DFT results

Compound & Symmetry & System & Functional & Remark & Result \\
\hline
Sr-Rh-Ga compound SrRh₂Ga₂ & Fddd & - & r2SCAN & - & ε_2 at 3 eV excluding the intraband (Drude) term 9.5; ε_2 at 5 eV excluding the intraband (Drude) term 4.1 \\
bismuth zinc oxide (Bi₂ZnO₄) & C2/m & - & r2SCAN & - & calculated volume deformation potential of the band gap a_V 0.61 eV; calculated slope of the minimum direct gap vs. ln(V/V_0) -0.37 eV \\
niobium manganese silicide (NbMnSi) & Pnma & - & r2SCAN & - & DOS at the Fermi level 0.30 per eV per atom \\
silver tin selenide (Ag₃Sn₄Se₈) & C2/m & - & r2SCAN & - & volumetric mass density 6.47 g/cm³; formation energy with respect to competing phases 34 meV atom⁻¹; cohesive energy per atom 3.11 eV atom⁻¹; DOS at the Fermi level 0.36 per eV per atom \\
Cd₂HgSeS₂ & Imm2 & - & r2SCAN & - & cell volume per atom 26.7 A^3/atom \\
LiFe2Br8 & P-1 & - & r2SCAN+U+rVV10 & - & principal component of the electric field gradient at the lithium site 0.041 ×10²¹ V/m²; quadrupole asymmetry parameter for lithium 0.92; Li quadrupolar coupling magnitude 0.040 MHz; highest NQR transition frequency for Li 0.022 MHz; principal component of the electric field gradient at the iron site 2.99 ×10²¹ V/m²; quadrupole asymmetry parameter for iron 0.58 \\
barium manganese titanium oxide (Ba₄Mn₃TiO₁₂) & R3̄m & - & r2SCAN+U & - & principal component of the electric field gradient at the titanium site 1.16 ×10²¹ V/m²; quadrupole asymmetry parameter for titanium 0.00; Ti quadrupolar coupling magnitude 6.96 MHz; highest NQR transition frequency for Ti 1.49 MHz \\
CaPt2As2 & P4/nmm & - & r2SCAN & - & 3d-projected local density of states at the Fermi level per eV per calcium atom 0.33; 5d-projected local density of states at the Fermi level per eV per platinum atom 0.45; 4s-projected local density of states at the Fermi level per eV per arsenic atom 0.071; 4p-projected local density of states at the Fermi level per eV per arsenic atom 0.48 \\
strontium mercury phosphide (Sr₂HgP₂) & Cmc2₁ & point defect As_{P} (8-fold site), site fraction 1/12 & r2SCAN & - & unit-cell parameter a 4.348 angstrom; b 16.63 angstrom; c-axis lattice parameter 7.517 angstrom; ⟨d_NN⟩ (dopant site, 8-fold coordination) 3.107 angstrom; lattice volume change on a per-atom basis 0.593 % \\
BaRhTeO₆ & P312 & - & r2SCAN & - & elastic stiffness C11 197 GPa; elastic stiffness C12 105 GPa; elastic stiffness C13 55.5 GPa; elastic stiffness C33 114 GPa; elastic stiffness C44 34.9 GPa; elastic stiffness C15 -15.5 GPa \\
YIr4Ge6 & I-42m & - & r2SCAN & - & electronic density of states N(E_F) with SO coupling 0.21 per eV per atom \\
AgCuCdSiSe₄ & I4̄ & point defect Sr_{Ag}, under the most favorable growth conditions for the defect & r2SCAN with HSE06 band edges & - & formation energy for E_F in the middle of the band gap 1.56 eV \\
yttrium iron carbide (Y₂FeC₄) & Ibam & - & r2SCAN & - & α_V/3 at 100 K 2.9 ppm/°C; α_V/3 at 200 K 5.6 ppm/°C; α_V/3 at 300 K 7.1 ppm/°C; α_V/3 at 400 K 7.8 ppm/°C; α_V/3 at 500 K 8.2 ppm/°C; α_V/3 at 700 K 8.6 ppm/°C \\
Rh-Au compound RhAu₈ & I4/mmm & - & vdW-DF3-opt1 & doubtful: it includes the strain energy of another functional's geometry & E_form 0.05 eV atom⁻¹ \\
Tl2Cd2(SO4)3 & P212121 & - & r2SCAN & - & Tl 6s orbital occupancy per atom 2.0; mean energy of the filled thallium 6s states measured from the valence band edge -1.91 eV; Tl 6p orbital occupancy per atom 0.5; mean energy of the filled thallium 6p states measured from the valence band edge -3.55 eV; Cd 4d orbital occupancy per atom 10; mean energy of the filled cadmium 4d states measured from the valence band edge -5.97 eV \\
Ru-Ga compound RuGa₂ & Fddd & +2% equibiaxial strain in (100) & r2SCAN & - & cell volume per atom 14.4 A^3/atom \\
B₄BiAsSb₂ & Amm2 & -1.6% equibiaxial strain in (001) & evGW0@r2SCAN & - & calculated energy band gap 0.82 eV \\
lead magnesium manganese bromide (PbMgMnBr₆) & P3̄1c & - & r2SCAN+U+rVV10 & - & energy above the convex hull 33 meV atom⁻¹; volumetric mass density 4.80 g/cm³; DFT+SOC formation energy -1.273 eV atom⁻¹ \\
Co-Cu-Al compound Co₂CuAl & Fm3̄m & - & r2SCAN & - & minimum optical phonon frequency ω_min at the Γ point (imaginary modes negative) 205.3 cm⁻¹ \\
potassium silver tin bromide (KAg₂SnBr₈) & P1̄ & - & r2SCAN+rVV10 & - & cell volume per atom 30.3 A^3/atom \\
defect chalcopyrite MgGa₂Se₄ & - & holes & HSE06 + SOC & - & thermoelectric power at 300 K and a carrier density of 1e+18 cm⁻³ 564 uV/K; thermoelectric power at 300 K and a carrier density of 1e+19 cm⁻³ 367 uV/K; thermoelectric power at 300 K and a carrier density of 1e+20 cm⁻³ 182 uV/K; thermoelectric power at 300 K and a carrier density of 1e+21 cm⁻³ 63 uV/K \\
C6H4Cu2N4S2 & P21/c & - & r2SCAN+rVV10 and r2SCAN & - & hole–LO-phonon Fröhlich coupling α_h 1.36; polaronic binding energy of a hole 30 meV; polaron-renormalized hole effective mass 2.4 m₀; average longitudinal optical (LO) phonon energy 22 meV \\
Sr2Au4AgSn3 & P-4m2 & +2% biaxial strain in the (001) plane & r2SCAN+rVV10 & - & near-Fermi-level density of states (DOS, window half-width ≈ 0.2 eV) 0.334 states/eV per atom \\
Ba2SrZn2Ga2 & R-3m & - & optB88-vdW & - & near-Fermi-level density of states (DOS, window half-width ≈ 0.4 eV) 0.731 states/eV per atom \\